* 3R-WS2 (space group R3m): LDA unit cell volume (hexagonal axes, 9 atoms) 152.4 Å³, volume per atom 16.94 Å³
* hexagonal Au2 Ca3 Pd1 Sn3 (space group P6̄2m): r²SCAN+rVV10 unit cell volume 205.1 Å³, number of atoms in the cell 9, volume per atom 22.79 Å³
* hexagonal Pb3 Zr5 (space group P6₃/mcm): r2SCAN unit cell volume (16 atoms) 377.9 Å³, volume per atom 23.62 Å³
* rhombohedral ordered Sc₀.₇₅Ga₀.₂₅N (space group R3̄m): PBEsol unit cell volume (hexagonal axes) 256.8 Å³, number of atoms in the cell 24, volume per atom 10.70 Å³
* tetragonal Li4 N4 Pb1 Sr3 (space group I4̄2m): PBE unit cell volume (24 atoms) 432.7 Å³
* tetragonal NGW (space group I4̄): r²SCAN+U unit cell volume (Z = 2) 309.6 Å³
* CsRbSn2O3 (space group R-3m): PBEsol unit cell volume (hexagonal axes, 21 atoms) 512.2 Å³
* monoclinic Bi1 Pd1 Ti4 (space group C2/m): r2SCAN unit cell volume 212.8 Å³, number of atoms in the cell 12, volume per atom 17.73 Å³
* monoclinic C₇H₅Cl₆OSb (space group P2₁/m): r²SCAN+rVV10 unit cell volume 644.8 Å³, number of formula units Z 2
* cubic Co1 In1 Ni4 (space group F4̄3m): r2SCAN unit cell volume (Z = 4) 296.6 Å³
* trigonal Be3 Hg2 Te6 Zn1 (space group P3m1): PBE unit cell volume (12 atoms) 337.4 Å³
* wurtzite zinc(II) sulfide (space group P6₃mc): revPBE+D3 unit cell volume 76.98 Å³, number of formula units Z 2
* SrPbSn2O6 (space group P4/mmm): SevenNet-0 (machine-learned potential) unit cell volume 139.6 Å³, number of formula units Z 1
* orthorhombic S1 Se1 Sn1 (space group Imma): r2SCAN unit cell volume 610.4 Å³, number of atoms in the cell 24, volume per atom 25.43 Å³
* Ca2Os2Si2C (space group C2/m): SCAN+rVV10 unit cell volume 239.8 Å³, number of atoms in the cell 14
* tetragonal Co1 La4 Ru3 Si4 (space group P4̄m2): r2SCAN unit cell volume 254.3 Å³, number of atoms in the cell 12
* Nb2ZrCN2 (space group I4/mmm): PET-OMat-S (machine-learned potential) unit cell volume 139.8 Å³, number of formula units Z 2
* InHfPSe6 (space group P1): r²SCAN+rVV10 unit cell volume 463.5 Å³, number of formula units Z 2, volume per atom 25.75 Å³
* NbCrCN (space group P3m1): r2SCAN unit cell volume 38.71 Å³, number of formula units Z 1
* B2 MgY (space group Pm3̄m): LDA unit cell volume 50.85 Å³, number of atoms in the cell 2
* tetragonal Ga1 In2 Zr1 (space group I4/mmm): SCAN+rVV10 unit cell volume 161.4 Å³, number of atoms in the cell 8
* B3 beryllium telluride: PBEsol unit cell volume 176.5 Å³, number of formula units Z 4, volume per atom 22.07 Å³
* rhombohedral Al1 Sb1 Te1 Zn1 (space group R3m): r²SCAN+rVV10 unit cell volume (hexagonal axes) 344.2 Å³, number of formula units Z 3
* orthorhombic In1 Na5 O4 (space group Pmmn): r²SCANh unit cell volume 301.6 Å³, number of atoms in the cell 20